## LiBa4CuO4(CO3)2 (I-42m)
r2SCAN+SOC results
remark: The undoped crystal's own electrons and holes change the coefficient by 10 μV/K or more up to 10¹⁸ per cm³ at 900 K, and the second set's often at heavier doping and lower temperature too. Those values hang on the gap, and on giving electrons and holes the same relaxation time. r2SCAN usually makes a gap too narrow. HSE06 gives these bands a gap of 2.69 eV
undoped electrical conductivity over relaxation time along the a axis at 900 K: 0.0021 ×10¹⁸ per Ω m s
ratio of c-axis electrical conductivity to relaxation time at 900 K without doping: 1.8e-06 ×10¹⁸ per Ω m s

## BaAuSeF (#67)
r2SCAN+SOC results
undoped electrical conductivity over relaxation time along the a axis at 900 K: 9.7e-05 ×10¹⁸ per Ω m s
undoped electrical conductivity over relaxation time along the b axis at 900 K: 0.00013 ×10¹⁸ per Ω m s
ratio of c-axis electrical conductivity to relaxation time at 900 K without doping: 1.7e-05 ×10¹⁸ per Ω m s

## Cu2SiSe3 (#9)
HSE06+SOC results
largest principal value of the undoped σ/τ tensor at 900 K: 0.0017 ×10¹⁸ per Ω m s
electrical conductivity divided by relaxation time (undoped, second-best conducting axis, 900 K): 0.00086 ×10¹⁸ per Ω m s
intrinsic conductivity per relaxation time σ/τ at 900 K along the least conductive axis: 0.00078 ×10¹⁸ per Ω m s

## ZnGeAsP (#160)
r2SCAN+SOC results
remark: The undoped crystal's own electrons and holes change the coefficient by 10 μV/K or more up to 10²⁰ per cm³ at 300 K, up to 10²⁰ at 600 K and up to 10²⁰ at 900 K, and the second set's often at heavier doping and lower temperature too. Those values, of which some even have their sign reversed, hang on the overlap, and on giving electrons and holes the same relaxation time. r2SCAN can close a real gap. HSE06 gives these bands a gap of 0.04 eV
intrinsic electrical conductivity divided by the relaxation time at 300 K: 4.1 ×10¹⁸ per Ω m s
intrinsic electrical conductivity divided by the relaxation time at 600 K: 10 ×10¹⁸ per Ω m s
intrinsic electrical conductivity divided by the relaxation time at 900 K: 18 ×10¹⁸ per Ω m s